Computed values

| crystal | space group | case | method | result |
|---|---|---|---|---|
| tetragonal LaSn₂Ge | P4/mmm, tetragonal | - | DFT (r2SCAN) | stiffness matrix element C11 97.8 GPa; stiffness matrix element C12 49.4 GPa; stiffness matrix element C13 46.7 GPa; stiffness matrix element C33 88.0 GPa; stiffness matrix element C44 36.0 GPa; stiffness matrix element C66 45.9 GPa |
| rhombohedral BaPtCl₆ | R3̄m, rhombohedral | - | r2SCAN+rVV10 | Bader partial charge averaged over Ba sites 1.66 e; Bader partial charge averaged over Pt sites 1.08 e; Bader partial charge averaged over Cl sites -0.46 e |
| monoclinic Ag₅Ga₂ | C2/c, monoclinic | - | DFT (r2SCAN) | reflectance at a wavelength of 450 nm 73 %; reflectance at a wavelength of 550 nm 75 %; reflectance at a wavelength of 633 nm 76 %; reflectance at a wavelength of 650 nm 76 % |
| V2O5 | Pnma | (103) surface, ending in 2 O (out of VO2) over O (out of VO2), O, O, V, V, VO (out of VO2), V (out of VO2) and 2 O, from the bulk band edges | r2SCAN+rVV10 | surface IP 8.83 eV |